* LiCa5Hg5Sn (Imm2, orthorhombic): DFT (PBEsol) cell volume (Z = 2) 592.4 Å³